Computed values

Ga(IO3)3 (gallium(III) iodate) (P63, hexagonal), (11-20)-oriented surface, terminated by a half layer of Ga over O, from the bulk band edges
functional: HSE06
surface ionization energy: 8.81 eV

Sr5GeTe3 (Cmcm), (130) surface
functional: r2SCAN+rVV10
surface ionization energy: 2.97 eV

ordered AgI1.5Br0.5 (10-1) (P21/m, monoclinic)
functional: r2SCAN+rVV10
surface ionization energy: 5.91 eV

Bi3SbGa2Te9 (Cm, monoclinic), free-standing 2D crystal, 2L
functional: optB88-vdW
remark: doubtful
surface ionization energy: 5.07 eV

SrBr2 (strontium dibromide) (Pnma, orthorhombic), (001)-oriented surface, terminated by a half layer of Br over Sr, a half layer of Br and 2 Br, from the bulk band edges
functional: HSE06
surface ionization energy: 8.61 eV

ordered Mg0.75Hg0.25Te (110) (P-43m, cubic), terminated by Mg2Te2 over MgHgTe2, from the bulk band edges
functional: r2SCAN+rVV10
surface ionization energy: 5.78 eV

TbRhO3 (010) (Pnma, orthorhombic), terminated by a half layer of Rh over O, from the bulk band edges
functional: r2SCAN
remark: 4f levels left out
surface ionization energy: 6.00 eV

CaBe2As2 (10-11) (P-3m1, trigonal), terminated by Be over As, from the bulk band edges
functional: HSE06
surface ionization energy: 3.88 eV

Sr2Sb2O5 (100) (Pnma, orthorhombic), terminated by O over 2 Sb, from the bulk band edges
functional: HSE06
surface ionization energy: 5.56 eV

Ca3MgTe4 (001) (P4/mmm, tetragonal), terminated by CaTe over CaTe and MgTe, from the bulk band edges
functional: HSE06
surface ionization energy: 4.86 eV

Zn2Si2AsP3 (C2), (11-1) surface, ending in ZnSiAsP over ZnP, from the bulk band edges
functional: r2SCAN
surface ionization energy: 5.46 eV

TbO(OH) (P21/m), (10-1) surface, ending in H over O, from the bulk band edges
functional: r2SCAN
remark: 4f levels left out
surface ionization energy: 5.71 eV

orthorhombic sodium borofluoride (010), terminated by 2 F over NaB, from the bulk band edges
functional: HSE06
surface ionization energy: 11.11 eV

ordered Ga0.5Al0.5Se0.5S0.5 (P3m1, trigonal), free-standing 2D crystal, 2L
functional: LDA
remark: doubtful
surface ionization energy: 5.18 eV

As2Sb2STe5, sheet
functional: rev-vdW-DF2
ionization energy: 4.77 eV

ordered AgIn0.5Al0.5Se2 (110) (I-4, tetragonal), terminated by Se over AgIn, from the bulk band edges
functional: r2SCAN+rVV10
surface ionization energy: 5.81 eV